First-principles data

formula & symmetry & method & energy of formation [eV/atom] \\
\hline
ZnFe2(AsO4)2(OH)2 & P21/c & r²SCAN+U & -1.52 \\
KCu2VO4 & #31 & DFT-HSE06 & -1.63 \\